| formula | space group | system | method | remark | result |
|---|---|---|---|---|---|
| Pt9Mn2Nb | #123 | - | DFT-r2SCAN | - | d ln M/d ln V 0.38; K 238 GPa |
| Au2MgY | #123 | - | DFT-r2SCAN | - | absorption cross section per unit volume of a small sphere in water from 400 to 700 nm 32 μm²/μm³; absorption cross section per unit volume of a small sphere in water from 700 to 1350 nm 3.4 μm²/μm³ |
| α-Sm2S3 | #62 | - | DFT-r2SCAN | - | average QTAIM atomic volume of Sm 17.4 Å3; average QTAIM atomic volume of S 26.6 Å3 |
| AlZnCuPd | #216 | - | DFT-r2SCAN | - | cell volume per atom 13.4 A^3/atom |
| Ni3Pd3AgBi | Amm2 | - | PET-OMat-S (machine-learned potential) | - | transverse sound velocity vt of the polycrystalline aggregate 1.934 km/s; elastic Debye temperature θD 262.8 K |
| MgS | #160 | excess electron self-trapped as a small polaron | DFT-r2SCAN | no self-trapped carrier was found | trapping energy E_trap 0.00 eV |
| CuSrSF | #129 | - | DFT-PBEsol | - | E_f -2.13 eV per atom |
| B19 AuTi | #51 | +1.5% uniaxial deformation along [010] | MS2 | - | calculated electronic band gap 0.00 eV |
| SnPd6Sb2 | #189 | - | DFT-r2SCAN | - | stiffness matrix element C11 214 GPa; stiffness matrix element C12 139 GPa; stiffness matrix element C13 118 GPa; stiffness matrix element C33 142 GPa; stiffness matrix element C44 42.8 GPa |
| NaSb2 | #12 | - | r2SCAN+rVV10 | - | ΔE_hull 14 meV/atom; E_coh per atom 2.52 eV per atom; mass per unit volume 4.83 g/cm^3; energy of formation including the spin-orbit interaction -0.278 eV per atom |
| Au6Ag2Pd | #12 | - | DFT-r2SCAN | - | principal EFG component Vzz at the Ag site -2.69 ×10²¹ V/m²; (Vxx − Vyy)/Vzz at the Ag site 0.72 |
| Bi2Ca3Sb | #193 | - | MACE-MPA-0 (machine-learned potential) | - | cell volume per atom 34.7 A^3/atom |
| Co3MnGe2 | #164 | - | DFT-r2SCAN | - | electronic density of states at the Fermi level N(EF) 0.30 per eV per atom |
| alpha-quartz SiO2 | - | Zr replacing Si adjacent to a F interstitial defect | DFT-r2SCAN | Zr_Si–F_i(+1) can rearrange into a lower defect; Zr_Si–F_i can rearrange into a lower defect; the host may rearrange around Zr_Si–F_i(+1); F_i(+1) can rearrange into a lower defect; F_i can rearrange into a lower defect | E_bind (isolated defects minus complex) for (Zr_Si-F_i)[+] from Zr_Si[0] + F_i[+] 0.81 eV |
| Fm-3m SrO(100) on F-43m AlSb(110) | - | - | r2SCAN+rVV10 | - | work per unit area to separate the interface into two free surfaces 0.76 J/m^2; shortest nearest-neighbor distance across the interface 1.79 Å; dipole-induced potential shift at the interface -3.12 eV |
| Mg6Ni2Ag | Immm | - | DFT-r2SCAN | - | bare conduction-electron plasma energy Ep 4.61 eV; smallest eigenvalue of the unscreened plasma frequency tensor 4.24 eV; position of the lowest plasmon resonance 11.09 eV; −ε1/ε2 at 633 nm 0.68; solar absorptivity of the opaque material 27 %; luminous transmittance of a 10 nm thick film 21 % |
| PuTe2 | P4/nmm | (001) surface, 8.7 Å film | DFT-PBEsol | - | E_surf 0.43 J/m^2 |
| TaRuIrPt | Pmmm | - | DFT-r2SCAN | - | principal EFG component Vzz at the Ta site -2.54 ×10²¹ V/m²; absolute value of eQV_zz/h at the tantalum nucleus 195 MHz; position of the highest-frequency peak in the tantalum NQR spectrum 40.4 MHz; (Vxx − Vyy)/Vzz at the Ru site 0.83 |
| tetragonal CuAlSe2 (110)/cubic SiGe (110) heterostructure | - | - | r2SCAN+rVV10 | not checked against measurements | VBO (CuAlSe2 relative to SiGe) -0.73 eV |
| NbMg2AcN4 | #31 | - | DFT-r2SCAN | - | effective mass of electrons along the crystallographic a axis 0.44 m_0; electron effective mass along [010] 0.69 m_0; electron effective mass along c 0.69 m_0 |
| Nb2K3AsSe11 | #9 | - | r2SCAN+rVV10 | - | E_f -0.85 eV per atom |
| CoCaNa2O4 | #82 | - | r2SCAN+U | - | per-atom electron population of the occupied Co(3d) states 6.8; mean energy of the filled cobalt 3d states measured from the valence band edge -4.48 eV; per-atom electron population of the occupied O(2p) states 5.1; mean energy of the filled oxygen 2p states measured from the valence band edge -1.89 eV |
| PuTl3K2O6 | #12 | - | DFT-r2SCAN | - | hole effective mass along b 0.86 m_0; effective mass of holes in a direction inclined at 17° to [101] 1.2 m_0; effective mass of holes in a direction inclined at 15° to [10−1] 1.6 m_0 |
| Hf5Fe4Al | P4/mmm | - | DFT-PBEsol | - | cell volume per atom 15.6 A^3/atom |